First-principles data

In0.5Ga0.5As0.9375Sb0.0625/Al0.5625Ga0.4375As0.375Sb0.625 on InP(001) by HSE06 + spin-orbit coupling => electron barrier from the first layer into the second 1.03 eV, hole barrier from the first layer into the second -0.221 eV, computed first layer's gap 0.562 eV, computed second layer's gap 1.37 eV
Y6CP2S3 (C2/m) by OFR2 => computed band gap 0.0 eV